Ca2PdNiZn (Imm2) (+3% biaxial strain in the (001) plane) was studied in r2SCAN, where its d<sub>max</sub> from Pd to its first coordination shell equals 3.086 angstrom and its relative change in the (001) interplanar spacing equals -2.500 %. melt-quenched amorphous Si<sub>0.6</sub>Ca<sub>0.33</sub>Al<sub>0.07</sub>O<sub>1.446</sub>N<sub>0.126</sub> was studied in r2SCAN with HSE06's shift (remark: a learned potential made the glass), where its computed Tauc optical gap equals 6.012 eV and its RI at 633 nm equals 1.626. Sc<sub>8</sub>CoIn<sub>3</sub> (P6<sub>3</sub>mc) was studied in r2SCAN, where its V<sub>zz</sub>(Co) equals 1.59 ×10²¹ V/m², its Co quadrupolar asymmetry parameter η<sub>Q</sub> equals 0.00, its magnitude of e²qQ/h at the Co site equals 16.2 MHz, its highest zero-field quadrupole resonance frequency of the Co nuclei equals 3.47 MHz, its V<sub>zz</sub>(In) equals 5.27 ×10²¹ V/m² and its In quadrupolar asymmetry parameter η<sub>Q</sub> equals 0.65. Lu<sub>2</sub>C<sub>3</sub>N<sub>6</sub> (R32) (biaxially strained by +2.25% in the (10-10) plane) was studied in PBEsol, where its frequency of the lowest Γ-point optical mode (negative values denote imaginary frequencies) equals 93.52 1/cm, its orientationally averaged electronic relative permittivity ε<sub>r</sub>,∞ equals 4.000 and its long-wavelength index of refraction (isotropic average) equals 2.000.